{"compound": "monoclinic MnSn2Br6", "space_group": "C2/m", "method": "r²SCAN+U+rVV10", "hole mass (at 4° from the normal to the bc plane) [m_e]": 1.2, "hole mass (along b) [m_e]": 2.1, "hole mass (at 4° from c) [m_e]": 3.9}